compound; space group; method; conventional cell volume (Z = 2) [Å³]; volume per atom [Å³]
CdAgCl3 (cadmium silver chloride); No. 162; SevenNet-0 (machine-learned potential); 269.8; 26.98